PbGe3O8 (space group Immm)
functional: SevenNet-l3i5 (machine-learned potential)
unit cell volume: 263.0 Å³
number of atoms in the cell: 24

Ti2NbAu (space group Fm-3m)
functional: r2SCAN+SOC
volume of the conventional unit cell (16 atoms): 263.6 Å³
volume per atom: 16.47 Å³

NaVMoO6 (space group P1)
functional: r2SCAN+rVV10
unit cell volume: 213.8 Å³
number of atoms in the cell: 18

AgCdHgBSe4 (space group I-4)
functional: PET-OMAD-S (machine-learned potential)
volume of the unit cell (16 atoms): 372.7 Å³

Ba2SrAs2O8 (space group R-3m)
functional: PET-MAD-S 1.6+D3(BJ) (machine-learned potential)
conventional cell volume (hexagonal axes): 588.5 Å³
number of atoms in the cell: 39

PdK2H4 (space group I4/mmm)
functional: r²SCAN
unit cell volume (14 atoms): 259.1 Å³

ZnHgMgTe3 (space group Imm2)
functional: MACE-MPA-0 (machine-learned potential)
unit cell volume (Z = 2): 406.1 Å³

TiCu5 (space group Cmmm)
functional: r2SCAN+rVV10
cell volume V (Z = 2): 146.5 Å³
volume per atom: 12.20 Å³

HfGa2Cl4F2 (space group C2/m)
functional: r2SCAN+rVV10
cell volume: 412.2 Å³
number of formula units Z: 2
volume per atom: 22.90 Å³

RbAu2As (space group Pnma)
functional: r²SCAN
unit cell volume: 555.4 Å³
number of atoms in the cell: 16

Ti5Mo (space group Cmmm)
functional: HSE06
cell volume: 202.3 Å³
number of atoms in the cell: 12
volume per atom: 16.85 Å³

AgNiPt2 (space group R-3m)
functional: r²SCAN
cell volume V (hexagonal axes): 177.4 Å³
number of formula units Z: 3

MoGa2O5 (space group Pnnm)
functional: r²SCAN
conventional cell volume: 405.8 Å³
number of atoms in the cell: 32

Sc4Pt2CuZn (space group R-3m)
functional: r²SCAN
volume of the conventional unit cell (hexagonal axes, 24 atoms): 422.9 Å³

ordered Zr0.25Ti0.75S2 (space group R-3m)
functional: rVV10
volume of the conventional unit cell (hexagonal axes, 36 atoms): 759.6 Å³
volume per atom: 21.10 Å³

inverse spinel magnesium indium oxide (space group Imma)
functional: r2SCAN+rVV10
unit-cell volume: 347.8 Å³
number of formula units Z: 4
volume per atom: 12.42 Å³

SnDy3C (space group Pm-3m)
functional: r2SCAN+rVV10
conventional cell volume (5 atoms): 114.5 Å³

MgNiGe2O6 (space group C2/c)
functional: r2SCAN+U
cell volume: 432.4 Å³
number of formula units Z: 4

Hf2TiS4Se2 (space group Cm)
functional: rev-vdW-DF2
unit cell volume (Z = 2): 395.0 Å³

Al2In2P3As (space group Cm)
functional: PET-MAD-S 1.6 (machine-learned potential)
volume of the unit cell (16 atoms): 378.3 Å³

CuIn2 (space group Fm-3m)
functional: r²SCAN
unit-cell volume (12 atoms): 249.3 Å³
volume per atom: 20.77 Å³

PbCd4Se5 (space group I-4)
functional: PET-OMAD-S (machine-learned potential)
cell volume V (20 atoms): 600.0 Å³

Pt3Th6Ba (space group P63mc)
functional: r²SCAN
unit-cell volume: 591.8 Å³
number of formula units Z: 2

ZnAg2GeTe4 (space group I-4)
functional: MACE-MPA-0 (machine-learned potential)
unit cell volume: 507.8 Å³
number of atoms in the cell: 16

RuNb3 (space group Fm-3m)
functional: HISS
unit cell volume (Z = 4): 261.1 Å³
volume per atom: 16.32 Å³

Pt2Si (space group I4/mmm)
functional: PET-OMat-S (machine-learned potential)
unit-cell volume (Z = 2): 94.45 Å³

wurtzite lithium iodide
functional: r2SCAN+rVV10
unit cell volume (Z = 2): 128.3 Å³

TaNb4VN6 (space group Amm2)
functional: PET-OMAD-S (machine-learned potential)
unit cell volume: 243.0 Å³
number of formula units Z: 2

Al2In3As5 (space group R-3m)
functional: MS1
unit cell volume (hexagonal axes): 631.3 Å³
number of formula units Z: 3

Fe2Zr2GeSb (space group I-42d)
functional: r²SCAN
volume of the conventional unit cell (24 atoms): 453.5 Å³

ordered Sn0.75Si0.25 (space group R3m)
functional: TPSS
cell volume (hexagonal axes): 382.0 Å³
number of atoms in the cell: 12

anatase titania
functional: rigid-ion Morse (force field)
unit cell volume (12 atoms): 137.0 Å³